Calculations on ZnBe4Te5 (I-4m2) with r2SCAN+rVV10 yield a magnetic moment of 0.0 μ_B/atom.
With r²SCAN, we obtain for ZnTa2O5 (Pmmm) a magnetic moment of 0.0 μ_B/atom.
With optB86b-vdW+SOC, we obtain for BaMn2NAs (I4mm) a magnetic moment of 0.5 μ_B/atom.
Calculations on Zn(OH)2·H2O (Cc) with r²SCAN yield a magnetic moment of 0.0 μ_B/atom.